{"compound": "1L-ZrSe3/1L-phosphorene", "method": "r2SCAN+rVV10", "Eb [meV/Å²]": 17.2, "interlayer separation [Å]": 3.55, "interfacial dipole shift [eV]": -0.114}
{"compound": "N2SU2", "space_group": "P-3m1", "method": "DFT (r2SCAN)", "CIELAB lightness": 56, "CIELAB a*": 8, "b* coordinate in CIELAB colour space": 1, "C*ab": 8}